{"compound": "ordered ScHf0.5Ti0.5As2", "space_group": "P2/m, no. 10", "method": "DFT-r2SCAN", "EF-referenced center of mass of the occupied As 4s partial DOS [eV]": -11.56, "number of electrons in occupied 4p states per As atom": 4.0, "EF-referenced center of mass of the occupied As 4p partial DOS [eV]": -3.55}
{"compound": "FeAl2Br8", "space_group": "C2/m", "method": "r²SCAN+U+rVV10", "mh* at 20° from [10−1] [m_0]": 3.2, "hole effective mass along the b axis [m_0]": 8.7, "mh* at 20° from [101] [m_0]": 20}
{"compound": "α-dibismuth trimolybdenum dodecaoxide", "method": "DFT-r2SCAN", "average second-order on-site IFC of Bi atoms [N/m]": 166, "average second-order on-site IFC of Mo atoms [N/m]": 802, "average second-order on-site IFC of O atoms [N/m]": 236}
{"compound": "CsLi2TeI", "space_group": "I4mm, no. 107", "method": "r²SCAN+rVV10", "effective mass of electrons in the (001) plane [m_0]": 0.42, "electron effective mass along c [m_0]": 0.51}
{"compound": "La4Y3ScS8", "space_group": "R-3m, no. 166", "method": "DFT-r2SCAN", "ε′(633 nm)": -4.2, "Im(ε) at 633 nm": 2.2}
{"compound": "Ag2Te2O7", "space_group": "Imma", "method": "r²SCAN + spin-orbit coupling", "remark": "The undoped crystal's own electrons and holes change the coefficient by 10 μV/K or more up to 10²¹ per cm³ at 300 K, up to 10²¹ at 600 K and up to 10²¹ at 900 K, and the second set's often at heavier doping and lower temperature too. Those values, of which some even have their sign reversed, hang on the overlap, and on giving electrons and holes the same relaxation time. r2SCAN can close a real gap. HSE06 gives these bands a gap of 0.65 eV; The holes are so heavy that they may hop rather than move in bands, which the calculation assumes", "undoped Seebeck coefficient at 300 K [μV/K]": -67, "undoped Seebeck coefficient at 600 K [μV/K]": -81, "undoped Seebeck coefficient at 900 K [μV/K]": -88}
{"compound": "Cs4RbH5", "space_group": "R-3m", "method": "r²SCAN+rVV10", "Bader volume averaged over Cs sites [Å³]": 42.0, "Bader volume averaged over Rb sites [Å³]": 32.4, "Bader volume averaged over H sites [Å³]": 20.0}
{"compound": "ordered Ga0.5In0.5As0.5Sb0.5", "space_group": "P3m1, no. 156", "method": "BEEF-vdW", "calculated band gap Eg [eV]": 0.00}